Computed values

Calculations on the manganese carbide Mn4C (Pm-3m, no. 221) with r2SCAN yield a theoretical band gap of 0.0 eV.

With r2SCAN, we obtain for Au4Sn3 (I-43d) a mean Bader charge (Au) of -0.58 e and a mean Bader charge (Sn) of 0.77 e.

With r2SCAN+SOC, we obtain for TaS3 (P21/m) (remark: The undoped crystal's own electrons and holes change the coefficient by 10 μV/K or more up to 10¹⁹ per cm³ at 300 K, up to 10²⁰ at 600 K and up to 10²⁰ at 900 K, and the second set's often at heavier doping and lower temperature too. Those values, of which some even have their sign reversed, hang on the gap, and on giving electrons and holes the same relaxation time. r2SCAN usually makes a gap too narrow. HSE06 gives these bands a gap of 0.49 eV) a undoped conductivity over relaxation time (300 K) of 0.15 ×10¹⁸ per Ω m s, a undoped conductivity over relaxation time (600 K) of 1.7 ×10¹⁸ per Ω m s and a undoped conductivity over relaxation time (900 K) of 4.3 ×10¹⁸ per Ω m s.

Calculations on tetragonal tungsten bronze Ba3ZrNb4O15 with r2SCAN+SOC yield a valence spin splitting of 2 meV and a conduction spin splitting of 7 meV.

With r2SCAN, we obtain for the hafnium bismuth phosphide Hf2BiP (P6_3/mmc, no. 194) a resistivity times mean free path along worst axis of 47.6 ×10⁻¹⁶ Ω m².

With r2SCAN+rVV10, we obtain for Sn(100) on a V2C(010) substrate a work of separation of 2.59 J/m², a shortest distance across of 2.37 Å and a contact potential of 0.494 eV.

With HSE06, we obtain for Cu2AlBS4 (I-4, no. 82) (-0.8% (001) biaxial strain) a lattice constant a of 5.126 Å, a lattice constant c of 9.890 Å, a density of 3.746 g/cm³, a mean distance to the nearest neighbour of 2.070 Å, a shortest distance from Cu to its first shell of neighbours of 2.286 Å and a longest distance from Cu to its first shell of neighbours of 2.335 Å.

With r2SCAN, we obtain for Ag2In8Sn3 intermetallic (C2/m, no. 12) a states at Fermi level with spin-orbit coupling of 0.37 per eV per atom.